intermetallic MnCuCo₄Sn₂ (space group P4/mmm), (1+1) SL; DFT (LDA); net moment: 0.48 μB per atom
HfTaMn2 (space group P4/mmm); PBEsol+SOC; net moment: 0.11 μB per atom
NiIrGa (space group P3m1); DFT (r2SCAN); net moment: 0.16 μB per atom
intermetallic Cr₄Rh₄Pt₅ (space group I4/m); DFT (r2SCAN); net moment: 0.00 μB per atom
potassium yttrium plutonium oxide (K₂YPuO₆) (space group Fm3̄m); r2SCAN+U; net moment: 0.00 μB per atom
zircon-type EuVO₄; DFT (r2SCAN); net moment: 1.00 μB per atom
intermetallic MnFe₃Ni (space group I4mm); DFT-PBEsol; net moment: 1.67 μB per atom
Sr2AlRuO6 (space group R-3m); DFT (r2SCAN); net moment: 0.00 μB per atom
Sn(SeO₃)₂ (space group Pa3̄); DFT (r2SCAN); net moment: 0.00 μB per atom
strontium yttrium rhodium oxide (Sr₂YRhO₆) (space group P2₁/c); DFT (r2SCAN); net moment: 0.20 μB per atom
Mn4P6N12S (space group I-43m); DFT (r2SCAN); net moment: 0.00 μB per atom
CsSr2PuO5 (space group Immm); DFT (r2SCAN); net moment: 0.00 μB per atom
MnSO₄·H₂O (space group C2/c); r2SCAN+U; net moment: 0.00 μB per atom
α-Na₂IrO₃; optB88-vdW; net moment: 0.17 μB per atom
NiGa7Al24N32 (space group Cm); DFT (r2SCAN) (remark: the magnetic order is undecided); net moment: 0.05 μB per atom
intermetallic Mg₂ZrAu₃ (space group P4/mmm); DFT (r2SCAN); net moment: 0.00 μB per atom